Q: What does DFT (PBEsol) give for tetragonal LaVO4 (I41/amd)?
A: The unit cell volume is 359.1 Å³ and the number of atoms in the cell is 24.

Task: estimate the HSE06+D3 result for C12H8AgN5O3 (#5).
Answer: unit cell volume (Z = 2) 650.1 Å³ and volume per atom 11.21 Å³

Task: estimate the r2SCAN meta-GGA result for SmRh4B4 (#137).
Answer: unit cell volume (Z = 2) 212.0 Å³ and volume per atom 11.78 Å³

Q: What does DFT-LDA give for TlSiTe3 (#162)?
A: The unit cell volume is 293.2 Å³, the number of atoms in the cell is 10 and the volume per atom is 29.32 Å³.

Task: estimate the r2SCAN meta-GGA result for La3SbN (#166).
Answer: unit cell volume (hexagonal axes) 1182 Å³ and number of formula units Z 9

Task: estimate the r2SCAN-L result for NiCoO2 (#166).
Answer: unit cell volume (hexagonal axes) 114.7 Å³ and number of formula units Z 3

Task: estimate the r2SCAN+D3(BJ) result for ordered VS1.5Se0.5 (#156).
Answer: unit cell volume (6 atoms) 107.7 Å³

Q: What does CHGNet 0.3.0 (machine-learned potential) give for WPt5 (#189)?
A: The unit cell volume (6 atoms) is 93.64 Å³ and the volume per atom is 15.61 Å³.

Q: What does r2SCAN meta-GGA give for TiMo6Cr (Cmmm)?
A: The unit cell volume is 241.5 Å³ and the number of atoms in the cell is 16.

Q: What does r2SCAN meta-GGA give for MgPdPtIn (#216)?
A: The unit cell volume is 265.6 Å³ and the number of atoms in the cell is 16.

Task: estimate the r2SCAN meta-GGA result for Y3HfRh4 (#123).
Answer: unit cell volume (Z = 1) 154.1 Å³ and volume per atom 19.26 Å³

Task: estimate the HSE06+D3(BJ) result for Sb2Se5 (#12).
Answer: unit cell volume (Z = 2) 398.8 Å³ and volume per atom 28.48 Å³

Task: estimate the r2SCAN+rVV10 result for FeAlGa (#43).
Answer: unit cell volume (Z = 8) 299.5 Å³ and volume per atom 12.48 Å³

Q: What does r2SCAN meta-GGA give for NbPt (P4/nmm)?
A: The unit cell volume is 130.8 Å³, the number of formula units Z is 4 and the volume per atom is 16.35 Å³.

Task: estimate the r2SCAN meta-GGA result for ordered In0.625Al0.375P0.5Sb0.5 (#160).
Answer: unit cell volume (hexagonal axes) 1351 Å³ and number of atoms in the cell 48

Q: What does MACE-MPA-0+D3(BJ) (machine-learned potential) give for TiClI3 (P63mc)?
A: The unit cell volume (10 atoms) is 407.4 Å³ and the volume per atom is 40.74 Å³.

Task: estimate the r2SCAN meta-GGA result for BaAu2GaSn (#119).
Answer: unit cell volume (10 atoms) 248.8 Å³

Q: What does DFT (PBEsol) give for Ta3Al3C5 (#194)?
A: The unit cell volume is 242.2 Å³ and the number of formula units Z is 2.

Q: What does DFT (PBE) give for Lu4Ta2O11 (C2/m)?
A: The unit cell volume (34 atoms) is 417.2 Å³ and the volume per atom is 12.27 Å³.

Task: estimate the PET-OMat-S (machine-learned potential) result for Li2Mn3VO8 (#12).
Answer: unit cell volume 299.7 Å³, number of formula units Z 2 and volume per atom 10.71 Å³

Task: estimate the r2SCAN meta-GGA result for BaPdAl2O5 (Pc).
Answer: unit cell volume 1044 Å³ and number of atoms in the cell 72

Q: What does r2SCAN meta-GGA give for Zr2N2Se (#194)?
A: The unit cell volume is 153.2 Å³ and the number of formula units Z is 2.

Q: What does rev-vdW-DF2 give for MoO2 (#227)?
A: The unit cell volume (48 atoms) is 545.7 Å³.

Task: estimate the r2SCAN meta-GGA result for In2GaTe3 (P-3m1).
Answer: unit cell volume 172.0 Å³ and number of formula units Z 1

Task: estimate the rev-vdW-DF2 result for SnSiTe (#129).
Answer: unit cell volume 158.5 Å³ and number of atoms in the cell 6

Q: What does r2SCAN meta-GGA give for Ir3PtSb4 (#194)?
A: The unit cell volume (Z = 2) is 317.8 Å³.

Task: estimate the rev-vdW-DF2 result for NdTe2Se (Cmcm).
Answer: unit cell volume 463.5 Å³ and number of formula units Z 4

Q: What does AM05 give for ScAlV2O8 (#119)?
A: The unit cell volume (24 atoms) is 263.7 Å³.

Task: estimate the DFT (PBEsol) result for Lu3SeS2 (#164).
Answer: unit cell volume (6 atoms) 117.5 Å³ and volume per atom 19.58 Å³

Task: estimate the DFT (PBEsol) result for SnCdS2 (#164).
Answer: unit cell volume (4 atoms) 88.40 Å³

Task: estimate the MACE-MPA-0 (machine-learned potential) result for In3GaAs3P (Amm2).
Answer: unit cell volume 439.2 Å³ and number of formula units Z 2

Q: What does r2SCAN meta-GGA give for Mn2HgCd (Fm-3m)?
A: The unit cell volume is 287.8 Å³, the number of formula units Z is 4 and the volume per atom is 17.99 Å³.